Calculations on cubic MnCu₂Sb (manganese copper antimonide) [Fm3̄m, #225] with HSE06 hybrid DFT yield a unit cell volume (16 atoms) of 259.8 Å³.

With DFT (PBE), we obtain for hexagonal intermetallic Cr₄MnIn [P6₃mc, #186] a unit cell volume (Z = 2) of 160.3 Å³ and a volume per atom of 13.36 Å³.

With r2SCAN+rVV10, we obtain for monoclinic CsAcHgS₃ (cesium actinium mercury sulfide) [P2₁/m, #11] a unit cell volume of 404.0 Å³ and a number of formula units Z of 2.

With SCAN+rVV10, we obtain for hexagonal RbY₂TlS₄ (rubidium yttrium thallium sulfide) [P6̄m2, #187] a cell volume of 210.6 Å³ and a number of formula units Z of 1.

With PET-OMAD-S (machine-learned potential), we obtain for Cd3HgSe4 [R3m] a unit cell volume (hexagonal axes) of 679.5 Å³ and a number of atoms in the cell of 24.

With r2SCAN+rVV10, we obtain for Ti2MnNiGe2 [P21/m] a conventional cell volume of 170.6 Å³, a number of atoms in the cell of 12 and a volume per atom of 14.22 Å³.

Calculations on orthorhombic CsYLuBr₇ (cesium yttrium lutetium bromide) [Amm2, #38] with r2SCAN meta-GGA yield a cell volume V (Z = 2) of 712.9 Å³ and a volume per atom of 35.65 Å³.

Calculations on rhombohedral LiMn₁₁O₁₇ (lithium manganese oxide) [R3m, #160] with PBE+U yield a volume of the unit cell (hexagonal axes, 87 atoms) of 1175 Å³.

With PET-OMat-S (machine-learned potential), we obtain for tetragonal intermetallic Co₄CuGa₅ [P4/mmm, #123] a cell volume V (10 atoms) of 123.4 Å³.

Calculations on cubic Sn₃As₄ (tin arsenide) [P4̄3m, #215] with r2SCAN+rVV10 yield a cell volume V of 192.8 Å³ and a number of formula units Z of 1.

With HSE06 hybrid DFT, we obtain for TlY2Cl7 [R-3] a unit cell volume (hexagonal axes) of 951.9 Å³ and a number of atoms in the cell of 30.

Calculations on orthorhombic intermetallic TaMo₃ [Immm, #71] with r2SCAN meta-GGA yield a cell volume V of 129.6 Å³ and a number of formula units Z of 2.

With r2SCAN meta-GGA, we obtain for scheelite-type calcium molybdenum oxide a unit cell volume of 310.8 Å³, a number of formula units Z of 4 and a volume per atom of 12.95 Å³.

Calculations on cubic intermetallic Tb₃Al [Pm3̄m, #221] with r2SCAN meta-GGA yield a cell volume V of 107.6 Å³, a number of atoms in the cell of 4 and a volume per atom of 26.90 Å³.

Calculations on monoclinic Li₃NbO₄ (trilithium niobate) [C2/m, #12] with r2SCAN meta-GGA yield a conventional cell volume (64 atoms) of 595.8 Å³.

With HSEsol+SOC, we obtain for cubic intermetallic Zn₃Al [Pm3̄m, #221] a unit cell volume (Z = 1) of 60.24 Å³ and a volume per atom of 15.06 Å³.

With DFT (PBEsol), we obtain for hexagonal intermetallic NiFe [P6̄m2, #187] a unit cell volume of 21.49 Å³ and a number of atoms in the cell of 2.

With r2SCAN meta-GGA, we obtain for Pd9Zn9Si2 [I4mm] a volume of the conventional unit cell of 567.2 Å³ and a number of atoms in the cell of 40.

With MACE-MPA-0+D3(BJ) (machine-learned potential), we obtain for trigonal HfSnS₄ (hafnium tin sulfide) [P3m1, #156] a unit cell volume of 131.2 Å³ and a number of formula units Z of 1.

With DFT (PBEsol), we obtain for monoclinic SnHg₄Te₄Se [Cm, #8] a volume of the unit cell (20 atoms) of 675.5 Å³ and a volume per atom of 33.77 Å³.

With DFT (PBEsol), we obtain for MnP-type NiSi [Pnma] a cell volume of 94.40 Å³ and a number of atoms in the cell of 8.

Calculations on In6PSb5 [Pmm2] with PET-OMAD-S (machine-learned potential) yield a unit cell volume of 394.3 Å³ and a number of formula units Z of 1.

With r2SCAN+rVV10, we obtain for KMn2SbSe [I4mm] a unit cell volume of 259.5 Å³ and a number of formula units Z of 2.

With r2SCAN meta-GGA, we obtain for KAgGeCl6 [F-43m] a unit cell volume of 870.2 Å³ and a number of formula units Z of 4.

With r2SCAN meta-GGA, we obtain for B2NP [R3m] a unit cell volume (hexagonal axes, Z = 3) of 105.6 Å³.

Calculations on CsKGe2H6 [Pm] with vdW-DF3-opt2 yield a unit cell volume of 185.8 Å³, a number of formula units Z of 1 and a volume per atom of 18.58 Å³.

With AM05, we obtain for trigonal V₂C (vanadium hemicarbide) [P3̄1m, #162] a conventional cell volume of 95.79 Å³, a number of atoms in the cell of 9 and a volume per atom of 10.64 Å³.

Calculations on orthorhombic MnFeCrO₄ (manganese iron chromium oxide) [Imma, #74] with r2SCAN+U yield a unit cell volume (28 atoms) of 306.6 Å³ and a volume per atom of 10.95 Å³.

Calculations on hexagonal Na₅CuAs₂ (sodium copper arsenide) [P6₃/mmc, #194] with r2SCAN meta-GGA yield a unit-cell volume of 381.4 Å³ and a number of atoms in the cell of 16.

Calculations on tetragonal intermetallic W₃NiRh₄ [I4/mmm, #139] with r2SCAN meta-GGA yield a unit cell volume of 224.2 Å³, a number of formula units Z of 2 and a volume per atom of 14.01 Å³.

With PET-OMat-S (machine-learned potential), we obtain for tetragonal Ba₂GeO₄ (dibarium germanate) [I4/mmm, #139] a conventional cell volume of 217.0 Å³ and a number of atoms in the cell of 14.

Calculations on tetragonal In₂PN [P4̄m2, #115] with r2SCAN meta-GGA yield a volume of the unit cell of 80.91 Å³ and a number of formula units Z of 1.